[r2SCAN with spin–orbit coupling] Ag₃PSe₄ in Pmn2₁ (remark: The undoped crystal's own electrons and holes change the coefficient by 10 μV/K or more up to 10¹⁹ per cm³ at 900 K, and the second set's often at heavier doping and lower temperature too. Those values hang on the gap, and on giving electrons and holes the same relaxation time. r2SCAN usually makes a gap too narrow. HSE06 gives these bands a gap of 1.40 eV): thermopower S (undoped, a direction, 600 K) = -367 μV K⁻¹, thermopower S (undoped, a direction, 900 K) = -265 μV K⁻¹, thermopower S (undoped, b direction, 600 K) = -673 μV K⁻¹, thermopower S (undoped, b direction, 900 K) = -462 μV K⁻¹, Seebeck coefficient S_c of the undoped material at 600 K = -495 μV K⁻¹, Seebeck coefficient S_c of the undoped material at 900 K = -328 μV K⁻¹
[optPBE-vdW] intermetallic Pt₆Zn₈Al in R-3 (remark: doubtful: it includes the strain energy of another functional's geometry): E_f = -0.46 eV atom⁻¹
[r2SCAN meta-GGA] intermetallic AgPd₃AuSn in P1: average distance from Pd to its 12 nearest neighbors = 2.864 Å
[r2SCAN meta-GGA] intermetallic Gd₃Pd₂ in P2₁/c: V_zz(Pd) = -8.40 ×10²¹ V/m², quadrupole asymmetry parameter for palladium = 0.39, magnitude of C_Q(Pd) = 134 MHz, highest nuclear quadrupole resonance frequency of palladium = 39.1 MHz
[r2SCAN+rVV10] AuAlSe2 in Ibam, at 300 K: median heat-carrier speed in the most thermally conductive direction = 1.7 km s⁻¹, median τ_ph (heat carriers, highest-κ direction) = 7.7 ps
[DFT (PBEsol)] Mg6Pt2Ag in P-3m1, (10-10) surface, 11.9 Å film: electronic DOS in a window of about ±0.2 eV centered on the Fermi energy = 0.363 states/eV per atom
[r2SCAN with spin–orbit coupling] Ba4TeSe3 in Pmmm: intrinsic conductivity normalised by the relaxation time τ at 900 K = 4.2e-05 ×10¹⁸ per Ω m s
[r2SCAN with spin–orbit coupling] β-Be(OH)₂, conduction electrons: absolute Seebeck coefficient S(T = 300 K) at doping level N = 1e+18 cm⁻³ = -413 μV K⁻¹, absolute Seebeck coefficient S(T = 300 K) at doping level N = 1e+19 cm⁻³ = -221 μV K⁻¹, absolute Seebeck coefficient S(T = 300 K) at doping level N = 1e+20 cm⁻³ = -73 μV K⁻¹
[HSE06 with r2SCAN's spin-orbit shift] PdSe2 on PtSe2: calculated band gap of the bottom layer = 1.74 eV, calculated band gap of the top layer = 2.25 eV
[DFT-LDA] intermetallic Rh₃Pt in Pm-3m, Au at the Rh position (Au_Rh), substitution level 1/24 (remark: doubtful: it includes the strain energy of another functional's geometry): substitutional energy = 0.62 eV
[r2SCAN meta-GGA] CaPdCuZn in R3m: interband contribution to ε_2 at 0.5 eV = 76, interband contribution to ε_2 at 0.75 eV = 18, interband contribution to ε_2 at 1 eV = 8.2, interband contribution to ε_2 at 1.25 eV = 4.9, interband contribution to ε_2 at 1.5 eV = 3.4, interband contribution to ε_2 at 2 eV = 3.9
[HSE06 hybrid DFT] CaCm₂S₄ in I-42d: calculated minimum direct band gap = 2.89 eV, calculated band gap with SOC = 2.81 eV
[r2SCAN+rVV10] Tl3AsS3 in Cm, (100) surface: surface formation energy = 0.26 J m⁻²
[r2SCAN meta-GGA] intermetallic Sr₂Cu₇Al₁₂ in P-3: atomic volume = 16.8 Å3/atom
[r2SCAN meta-GGA] magnesium cadmium zinc sulfide Mg₂CdZn₂S₅ in I-4m2: elastic modulus c11 = 108 GPa, elastic modulus c12 = 33.8 GPa, elastic modulus c13 = 57.0 GPa, elastic modulus c33 = 88.3 GPa, elastic modulus c44 = 32.9 GPa, elastic modulus c66 = 13.9 GPa
[r2SCAN meta-GGA] amorphous Si57N43 at 2.342 g/cm³ (remark: a learned potential made the glass): ε_s = 10.119
[HSE06 hybrid DFT] Ge₃Sb₂O₉ in P6₃/m, Ge 3d5/2 core electrons: core-level binding energy referenced to the VBM = 29.61 eV
[r2SCAN meta-GGA] ruthenium niobium oxide RuNbO₄ in I4₁md: site magnetic moment (max.) = 0.59 μB, magnetic polarization J = 0.17 T, modulus of the electron spin polarization P(E_F) = 100 %, FM stabilisation energy against the most favourable competing order = 4 meV per magnetic atom
[HSE06 hybrid DFT] YZnBC in P4/nmm: lowest optical-branch frequency at the BZ center (negative for an imaginary mode) = 106.5 1/cm
[r2SCAN meta-GGA] YIn(AsO4)2 in I-4m2, at 600 K: κ_ph = 3.0 W/m-K, lattice contribution to thermal conductivity in the isotopically pure limit = 3.0 W/m-K, lattice contribution to the thermal conductivity with 100 nm grains = 2.6 W/m-K, thermal diffusivity due to phonons = 1.0 mm²/s, ρc_v = 2.98 MJ/(m³ K), specific-heat-weighted anharmonic phonon linewidth in percent of frequency = 4.8
[r2SCAN meta-GGA] strontium zinc iridium oxide Sr₃ZnIrO₆ in C2/c (remark: has imaginary modes): frequency of the most unstable phonon mode = -61 1/cm
[r2SCAN meta-GGA] Ir2P in Fm-3m: λ = 0.25, relative contribution of the three lowest phonon branches to λ = 60 %, critical temperature for superconductivity = 0.00 K, anisotropic superconducting transition temperature = 0.00 K, renormalized Sommerfeld coefficient γ_0(1 + λ_ep) = 2.2 mJ/(K² mol of formula units), D(E_F) including both spins = 0.25 per eV per atom
[MVS] intermetallic Nd₂MnReSn₂ in P-4m2: electronic DOS in a window of about ±0.2 eV centered on the Fermi energy = 1.028 states/eV per atom, spin polarization ratio near the Fermi energy = 31.33 %, maximum local spin moment = 3.766 μB
[r2SCAN+U] SrNi₂TeO₆ in R3: ΔE to next VB (same spin) = 0.06 eV